YCe9O20 (P-1) / r²SCAN / DOS at the Fermi level: 0.53 per eV per atom
Au2AgMg8 (Immm) / r²SCAN / DOS at the Fermi level: 0.32 per eV per atom
Ga8ZnSc2 (P4/mmm) / r²SCAN / DOS at the Fermi level: 0.36 per eV per atom
Mg5Ca (F-43m) / r²SCAN / DOS at the Fermi level: 0.41 per eV per atom
Bi4SnLa8Te3 (R-3m) / r2SCAN+rVV10 / DOS at the Fermi level: 0.33 per eV per atom
CaNi4Si6 (I-42m) / r²SCAN / DOS at the Fermi level: 0.32 per eV per atom
AlCu2Y2 (Immm) / r²SCAN / DOS at the Fermi level: 0.69 per eV per atom
VPdSe5 (Cmcm) / r2SCAN+rVV10 / DOS at the Fermi level: 0.24 per eV per atom
Al3Ba8 (P-1) / r²SCAN / DOS at the Fermi level: 0.41 per eV per atom
Al3TiY2 (R-3m) / r²SCAN / DOS at the Fermi level: 0.30 per eV per atom
SrCa2Mg2 (P4/mbm) / r²SCAN / DOS at the Fermi level: 0.86 per eV per atom
Ni3La2Si6 (Cmmm) / r²SCAN / DOS at the Fermi level: 0.27 per eV per atom
VS4I (P-1) / r2SCAN+rVV10 / DOS at the Fermi level: 0.31 per eV per atom
OsPb2Tl2O6 (C2/m) / r²SCAN / DOS at the Fermi level: 0.18 per eV per atom
CoMn3Hf4 (P2/m) / r²SCAN / DOS at the Fermi level: 0.73 per eV per atom
PaNiZn2O6 (C2/c) / r2SCAN+U / DOS at the Fermi level: 0.061 per eV per atom